RhLaAs (P6$_3$/mmc) / r2SCAN meta-GGA / energy above hull 23 meV/atom / cohesive energy 5.34 eV/atom / states at Fermi level 0.97 per eV per atom / unenhanced Sommerfeld coefficient 6.87 mJ/(mol K²) / density 7.96 g/cm³
Dy-Rh-In compound DyRhIn5 (P4/mmm) / r2SCAN meta-GGA / energy above hull 0.0 meV/atom / states at Fermi level 0.29 per eV per atom / unenhanced Sommerfeld coefficient 4.76 mJ/(mol K²) / density 8.78 g/cm³
TbB$_{12}$ (Fm-3m) / r2SCAN meta-GGA / energy above hull 0.0 meV/atom / states at Fermi level 0.07 per eV per atom / unenhanced Sommerfeld coefficient 2.2 mJ/(mol K²) / density 4.55 g/cm³; vs measured: density 4.54 g/cm³ (cubic, theoretical density from lattice)
Pt2ZnGa2 (P-3m1) / r2SCAN meta-GGA / energy above hull 0.0 meV/atom / cohesive energy 4.34 eV/atom / states at Fermi level 0.28 per eV per atom / unenhanced Sommerfeld coefficient 3.25 mJ/(mol K²) / density 12.23 g/cm³ / formation energy with spin-orbit coupling -0.609 eV/atom
AlCoLa (Pnma) / r2SCAN meta-GGA / energy above hull 140 meV/atom / cohesive energy 4.31 eV/atom / states at Fermi level 0.68 per eV per atom / unenhanced Sommerfeld coefficient 4.77 mJ/(mol K²) / density 6.44 g/cm³
Zn2Ga6Sn (P4/mmm) / r2SCAN meta-GGA / energy above hull 145 meV/atom / cohesive energy 2.44 eV/atom / states at Fermi level 0.32 per eV per atom / unenhanced Sommerfeld coefficient 6.75 mJ/(mol K²) / density 6.71 g/cm³ / formation energy with spin-orbit coupling 0.146 eV/atom
Pu$_2$PaSr$_3$N$_6$ (C2/m) / r2SCAN meta-GGA / energy above hull 12 meV/atom / cohesive energy 5.35 eV/atom / states at Fermi level 0.42 per eV per atom / unenhanced Sommerfeld coefficient 11.9 mJ/(mol K²) / density 8.77 g/cm³ / formation energy with spin-orbit coupling -1.461 eV/atom
V$_3$TiB$_4$ (Pmm2) / r2SCAN meta-GGA / energy above hull 10 meV/atom / cohesive energy 6.34 eV/atom / states at Fermi level 0.30 per eV per atom / unenhanced Sommerfeld coefficient 5.68 mJ/(mol K²) / density 5.42 g/cm³
AuSnSe2 (R-3m) / r2SCAN meta-GGA / energy above hull 125 meV/atom / cohesive energy 3.13 eV/atom / states at Fermi level 0.21 per eV per atom / unenhanced Sommerfeld coefficient 2.00 mJ/(mol K²) / density 8.64 g/cm³ / formation energy with spin-orbit coupling -0.176 eV/atom
Co$_3$TeO$_8$ (R-3m) / r2SCAN+U+rVV10 / energy above hull 144 meV/atom / states at Fermi level 0.04 per eV per atom / unenhanced Sommerfeld coefficient 1.1 mJ/(mol K²) / density 5.66 g/cm³ / formation energy with spin-orbit coupling -0.991 eV/atom
Zn$_3$Ti$_4$ (P6/mmm) / r2SCAN meta-GGA / energy above hull 27 meV/atom / cohesive energy 3.51 eV/atom / states at Fermi level 0.84 per eV per atom / unenhanced Sommerfeld coefficient 13.86 mJ/(mol K²) / density 5.97 g/cm³
Co$_2$Cr (Immm) / PBEsol+DMFT / electronic heat capacity coefficient γ 18.156 mJ/(mol K²)
Al$_2$ZnSiO$_6$ (C2/c) / r2SCAN meta-GGA / vibrational entropy (50 K) 12 J/(mol K) / vibrational entropy (100 K) 41 J/(mol K) / vibrational entropy (200 K) 106 J/(mol K) / vibrational entropy (298 K) 163 J/(mol K) / vibrational entropy (600 K) 298 J/(mol K) / vibrational entropy (1000 K) 415 J/(mol K)
AlTiHf$_2$ (Pmma) / r2SCAN meta-GGA / energy above hull 76 meV/atom / cohesive energy 5.45 eV/atom / states at Fermi level 0.55 per eV per atom / unenhanced Sommerfeld coefficient 5.20 mJ/(mol K²) / density 9.26 g/cm³ / formation energy with spin-orbit coupling -0.201 eV/atom
Al$_5$NbTi$_2$ (I4/mmm) / PBEsol+DMFT / electronic heat capacity coefficient γ 14.888 mJ/(mol K²)
Sn$_6$Co$_4$Hf (I-42m) / r2SCAN meta-GGA / energy above hull 165 meV/atom / cohesive energy 4.05 eV/atom / states at Fermi level 0.47 per eV per atom / unenhanced Sommerfeld coefficient 12.1 mJ/(mol K²) / density 9.30 g/cm³ / formation energy with spin-orbit coupling 0.025 eV/atom
PbTlCs (Cm) / r2SCAN meta-GGA / vibrational entropy (50 K) 63.0 J/(mol K) / vibrational entropy (100 K) 109.5 J/(mol K) / vibrational entropy (200 K) 159.6 J/(mol K) / vibrational entropy (298 K) 189.3 J/(mol K) / vibrational entropy (600 K) 241.5 J/(mol K) / vibrational entropy (1000 K) 279.6 J/(mol K)
Tl$_3$BSe$_3$ (P2$_1$/m) / r2SCAN+rVV10 / isochoric heat capacity (50 K) 105.7 J/(mol K) / isochoric heat capacity (100 K) 133.7 J/(mol K) / isochoric heat capacity (200 K) 151.9 J/(mol K) / isochoric heat capacity (298 K) 160.3 J/(mol K) / isochoric heat capacity (600 K) 170.1 J/(mol K) / isochoric heat capacity (1000 K) 172.9 J/(mol K)
Co2Ni3 (R-3m) / PBEsol+DMFT / electronic heat capacity coefficient γ 87.45 mJ/(mol K²)
AgAu$_2$Ge (P4/mmm) / r2SCAN meta-GGA / energy above hull 128 meV/atom / cohesive energy 3.32 eV/atom / states at Fermi level 0.29 per eV per atom / unenhanced Sommerfeld coefficient 2.72 mJ/(mol K²) / density 13.43 g/cm³ / formation energy with spin-orbit coupling 0.081 eV/atom
Pd4AgP (C2/c) / r2SCAN meta-GGA / energy above hull 83 meV/atom / cohesive energy 4.07 eV/atom / states at Fermi level 0.35 per eV per atom / unenhanced Sommerfeld coefficient 4.92 mJ/(mol K²) / density 9.83 g/cm³
SnVSe$_4$ (C2/m), 2D form, 2 monolayers / PBEsol+DMFT / electronic heat capacity coefficient γ 22.482 mJ/(mol K²)
OsTi$_3$ (Immm) / PBEsol+DMFT / electronic heat capacity coefficient γ 12.648 mJ/(mol K²)
FeNiN (P4/mmm) / r2SCAN meta-GGA / energy above hull 97 meV/atom / cohesive energy 4.73 eV/atom / states at Fermi level 0.58 per eV per atom / unenhanced Sommerfeld coefficient 4.08 mJ/(mol K²) / density 7.31 g/cm³
β-WB (Cmcm) / PET-OMAD-S (machine-learned potential) / lowest optical phonon at the zone centre (negative if imaginary) 160.2 cm⁻¹ / mean linear thermal expansion coefficient at 300 K 6.696 10⁻⁶/K / mean Grüneisen parameter at 300 K 2.055 / heat capacity at constant pressure at 300 K 38.34 J/(mol K) / entropy at 298.15 K 42.48 J/(mol K); vs measured: WB (I41/amd): linear thermal expansion coefficient 6.9 10⁻⁶/K (293 to 2478 K, approximate), heat capacity 33.52 J/(mol K) (298.16 K); WB (tetragonal, I41/amd): standard entropy 33.1 J/(mol K) (298 K)
V$_2$TaN (C2/m), (010) slab, t$_{film}$ = 8.7 Å / PBEsol+DMFT / electronic heat capacity coefficient γ 7.976 mJ/(mol K²)
Pt$_8$LaSr$_3$ (R3m) / r2SCAN meta-GGA / energy above hull 2 meV/atom / cohesive energy 5.56 eV/atom / states at Fermi level 0.88 per eV per atom / unenhanced Sommerfeld coefficient 24.8 mJ/(mol K²) / density 13.63 g/cm³ / formation energy with spin-orbit coupling -0.967 eV/atom
VSrP (P4/nmm) / r2SCAN+rVV10 / energy above hull 103 meV/atom / cohesive energy 4.41 eV/atom / states at Fermi level 0.20 per eV per atom / unenhanced Sommerfeld coefficient 1.41 mJ/(mol K²) / density 3.95 g/cm³
HfPd8 (I4/mmm) / PBEsol+DMFT / electronic heat capacity coefficient γ 14.283 mJ/(mol K²)
Co3SnN (Fd-3m) / r2SCAN meta-GGA / energy above hull 42 meV/atom / cohesive energy 4.41 eV/atom / states at Fermi level 0.38 per eV per atom / unenhanced Sommerfeld coefficient 4.45 mJ/(mol K²) / density 8.31 g/cm³ / formation energy with spin-orbit coupling 0.039 eV/atom
VTe$_2$ (P-6m2), in the MoTe$_2$ lattice / PBEsol+DMFT / electronic heat capacity coefficient γ 20.925 mJ/(mol K²)
Ta2Rh2In (I4/mmm) / r2SCAN meta-GGA / energy above hull 0.0 meV/atom / cohesive energy 6.32 eV/atom / states at Fermi level 0.71 per eV per atom / unenhanced Sommerfeld coefficient 8.40 mJ/(mol K²) / density 13.44 g/cm³ / formation energy with spin-orbit coupling -0.486 eV/atom